- La$_3$NiZn$_3$ (Imm2): r2SCAN convex hull distance ΔE$_{hull}$ 27 meV/atom, cohesion energy 3.30 eV/atom, D(E$_F$) 0.83 per eV per atom, band-structure Sommerfeld coefficient γ$_{band}$ 13.72 mJ/(mol K²), calculated density 6.52 g/cm3
- Ti4Zn5Ga (C2/m): r2SCAN convex hull distance ΔE$_{hull}$ 74 meV/atom, cohesion energy 3.17 eV/atom, D(E$_F$) 0.41 per eV per atom, band-structure Sommerfeld coefficient γ$_{band}$ 9.8 mJ/(mol K²), calculated density 6.43 g/cm3
- Ga₆Mn₆Y (Imm2, No. 44): r2SCAN convex hull distance ΔE$_{hull}$ 33 meV/atom, cohesion energy 3.43 eV/atom, D(E$_F$) 0.49 per eV per atom, band-structure Sommerfeld coefficient γ$_{band}$ 15.1 mJ/(mol K²), calculated density 6.79 g/cm3
- Ca$_2$Ir (Fm$\bar{3}$m): PET-OMAD-S (machine-learned potential) min. optical phonon freq. at Γ (imag. as negative) 142.0 cm-1, direction-averaged CLTE at 300 K 11.00 ppm/°C, mean Gruneisen parameter ⟨γ⟩ (300 K) 1.114, C$_p$ at 300 K 72.72 J/(mol K), S(298.15 K) 117.45 J/(mol K)
- Mg4RhGa (I4/mcm): r2SCAN convex hull distance ΔE$_{hull}$ 66 meV/atom, cohesion energy 2.82 eV/atom, D(E$_F$) 0.33 per eV per atom, band-structure Sommerfeld coefficient γ$_{band}$ 4.68 mJ/(mol K²), calculated density 3.89 g/cm3
- TlSrFe2Cl8 (C2/m): r2SCAN+U+rVV10 convex hull distance ΔE$_{hull}$ 108 meV/atom, D(E$_F$) 0.70 per eV per atom, band-structure Sommerfeld coefficient γ$_{band}$ 19.9 mJ/(mol K²), calculated density 3.24 g/cm3, formation energy E$_f$ calculated with spin–orbit coupling (SOC) -1.454 eV/atom
- NbBO$_4$ (I$\bar{4}$): r2SCAN, harmonic, at constant volume molar heat capacity at constant volume at 298 K (harmonic, r²SCAN) 94.2 J/(mol K)
- Sr$_5$Mg$_3$Ge$_4$ (P$\bar{4}$3m): PBEsol direction-averaged CLTE at 300 K 17.62 ppm/°C, mean Gruneisen parameter ⟨γ⟩ (300 K) 1.393, C$_p$ at 300 K 295.4 J/(mol K), S(298.15 K) 474.1 J/(mol K), optical birefringence (extraordinary minus ordinary) 0.000